Simulation summary

At the r2SCAN meta-GGA level, Pd8InTe2 [C2/m] shows a CIE 1976 lightness of 82, an a* value of 0.00, a CIELAB yellow-blue coordinate b* of 4 and a CIELAB chroma C* of 4.